formula & symmetry & method & remark & result \\
\hline
tetragonal In$_{2}$PdMg$_{5}$ & I4/mmm & GGA-PBEsol & - & unit cell volume (16 atoms) 318.7 Å³ \\
tetragonal Ga$_{2}$BAs$_{3}$ & I-4m2 & GGA-PBEsol & - & unit cell volume (Z = 2) 235.6 Å³; volume per atom 19.63 Å³ \\
KGeBr3 & Cmc21 & r2SCAN+rVV10 & - & unit cell volume 602.2 Å³; number of atoms in the cell 20 \\
BC8 carbon & - & PET-OMAD-S (machine-learned potential) & - & unit cell volume 88.09 Å³; number of atoms in the cell 16; volume per atom 5.506 Å³ \\
orthorhombic Al$_{4}$Pt$_{7}$Pd$_{5}$ & Amm2 & EAM (force field) & doubtful & unit cell volume (Z = 2) 477.1 Å³ \\
tetragonal WMoSe$_{6}$ & P4/n & GGA-PBEsol & doubtful: it relaxed to a cell whose proportions differ from the given one's by over 8% & unit cell volume 449.1 Å³; number of formula units Z 2 \\
orthorhombic VTa$_{5}$ & Cmmm & r²SCAN & - & unit cell volume 209.9 Å³; number of atoms in the cell 12 \\
rhombohedral MoTi$_{4}$C$_{5}$ & R-3m & r²SCAN & - & unit cell volume (hexagonal axes, 30 atoms) 304.5 Å³; volume per atom 10.15 Å³ \\